Computed values

Q: What does r²SCAN give for tetragonal ScZrAl in I4mm?
A: The interband ε2 (0.5 eV) is 49, the interband ε2 (0.75 eV) is 45, the interband ε2 (1 eV) is 39, the interband ε2 (1.25 eV) is 31, the interband ε2 (1.5 eV) is 28 and the interband ε2 (2 eV) is 19.

Q: What does r²SCAN give for hexagonal Ca3Pd2In3 in P-62m?
A: The interband ε2 (0.5 eV) is 138, the interband ε2 (0.75 eV) is 60, the interband ε2 (1 eV) is 31, the interband ε2 (1.25 eV) is 22, the interband ε2 (1.5 eV) is 12 and the interband ε2 (2 eV) is 12.

Q: What does r²SCAN give for tetragonal CoNi2InB in P4/mmm?
A: The interband ε2 (0.5 eV) is 43, the interband ε2 (0.75 eV) is 49, the interband ε2 (1 eV) is 42, the interband ε2 (1.25 eV) is 31, the interband ε2 (1.5 eV) is 17 and the interband ε2 (2 eV) is 14.

Task: estimate the r²SCAN result for cubic V6RhGe in Pm-3.
Answer: interband ε2 (3 eV) 18 and interband ε2 (5 eV) 9.8

Q: What does r²SCAN give for NiPdIn4 in I4/mcm?
A: The interband ε2 (3 eV) is 14 and the interband ε2 (5 eV) is 6.0.

Q: What does r²SCAN give for monoclinic Sc3Zr2TiN6 in C2/m?
A: The interband ε2 (0.5 eV) is 28, the interband ε2 (0.75 eV) is 11, the interband ε2 (1 eV) is 9.2, the interband ε2 (1.25 eV) is 5.1, the interband ε2 (1.5 eV) is 3.5 and the interband ε2 (2 eV) is 1.4.

Q: What does r²SCAN give for cubic ScAgAuIn in F-43m?
A: The interband ε2 (3 eV) is 11 and the interband ε2 (5 eV) is 10.

Q: What does r²SCAN give for tetragonal BaMg2In2 in P4/nmm?
A: The interband ε2 (3 eV) is 13 and the interband ε2 (5 eV) is 3.2.

Q: What does r²SCAN give for tetragonal MgZrSb in P4/nmm?
A: The interband ε2 (0.5 eV) is 2.3, the interband ε2 (0.75 eV) is 2.6, the interband ε2 (1 eV) is 2.5, the interband ε2 (1.25 eV) is 2.9, the interband ε2 (1.5 eV) is 5.3 and the interband ε2 (2 eV) is 13.

Task: estimate the r²SCAN result for La2YSn in P4/mmm.
Answer: interband ε2 (3 eV) 12 and interband ε2 (5 eV) 7.6

Task: estimate the r²SCAN result for hexagonal Ca3CuGa3Sn2 in P-62m.
Answer: interband ε2 (3 eV) 10 and interband ε2 (5 eV) 5.1

Q: What does r²SCAN give for orthorhombic Y3Ga2Si3 in Cmcm?
A: The interband ε2 (3 eV) is 14 and the interband ε2 (5 eV) is 9.2.

Q: What does r²SCAN give for tetragonal Zr2Al3 in P4/m?
A: The interband ε2 (0.5 eV) is 59, the interband ε2 (0.75 eV) is 44, the interband ε2 (1 eV) is 36, the interband ε2 (1.25 eV) is 29, the interband ε2 (1.5 eV) is 25 and the interband ε2 (2 eV) is 20.

Task: estimate the r²SCAN result for orthorhombic CaScPt2Ga4 in Amm2.
Answer: interband ε2 (3 eV) 11 and interband ε2 (5 eV) 7.8

Q: What does r²SCAN give for orthorhombic Sc12Ni5Al in Immm?
A: The interband ε2 (0.5 eV) is 57, the interband ε2 (0.75 eV) is 46, the interband ε2 (1 eV) is 46, the interband ε2 (1.25 eV) is 32, the interband ε2 (1.5 eV) is 25 and the interband ε2 (2 eV) is 17.

Q: What does r²SCAN give for Mg3RhPd2 in P4/mmm?
A: The interband ε2 (3 eV) is 8.2 and the interband ε2 (5 eV) is 4.5.

Task: estimate the r²SCAN result for tetragonal PrRuSi in P4/nmm.
Answer: interband ε2 (0.5 eV) 44, interband ε2 (0.75 eV) 22, interband ε2 (1 eV) 22, interband ε2 (1.25 eV) 16, interband ε2 (1.5 eV) 14 and interband ε2 (2 eV) 15

Q: What does r²SCAN give for tetragonal MgNiSn in P4/nmm?
A: The interband ε2 (3 eV) is 14 and the interband ε2 (5 eV) is 8.1.

Q: What does r²SCAN give for orthorhombic Mg8Au2Ge in Immm?
A: The interband ε2 (0.5 eV) is 58, the interband ε2 (0.75 eV) is 47, the interband ε2 (1 eV) is 37, the interband ε2 (1.25 eV) is 29, the interband ε2 (1.5 eV) is 22 and the interband ε2 (2 eV) is 32.

Q: What does r²SCAN give for hexagonal Hf4C2TeSe in P-6m2?
A: The interband ε2 (0.5 eV) is 40, the interband ε2 (0.75 eV) is 36, the interband ε2 (1 eV) is 28, the interband ε2 (1.25 eV) is 26, the interband ε2 (1.5 eV) is 22 and the interband ε2 (2 eV) is 13.

Q: What does r²SCAN give for monoclinic IrPt2B2 in C2/m?
A: The interband ε2 (0.5 eV) is 38, the interband ε2 (0.75 eV) is 31, the interband ε2 (1 eV) is 34, the interband ε2 (1.25 eV) is 29, the interband ε2 (1.5 eV) is 25 and the interband ε2 (2 eV) is 18.

Q: What does r²SCAN give for cubic PrRh3B in Pm-3m?
A: The interband ε2 (0.5 eV) is 17, the interband ε2 (0.75 eV) is 15, the interband ε2 (1 eV) is 10, the interband ε2 (1.25 eV) is 14, the interband ε2 (1.5 eV) is 18 and the interband ε2 (2 eV) is 26.

Q: What does r²SCAN give for Au9In4 in P-43m?
A: The interband ε2 (0.5 eV) is 105, the interband ε2 (0.75 eV) is 119, the interband ε2 (1 eV) is 81, the interband ε2 (1.25 eV) is 50, the interband ε2 (1.5 eV) is 35 and the interband ε2 (2 eV) is 18.

Q: What does r²SCAN give for orthorhombic Ru2ZnP in Cmcm?
A: The interband ε2 (0.5 eV) is 23, the interband ε2 (0.75 eV) is 18, the interband ε2 (1 eV) is 16, the interband ε2 (1.25 eV) is 16, the interband ε2 (1.5 eV) is 18 and the interband ε2 (2 eV) is 16.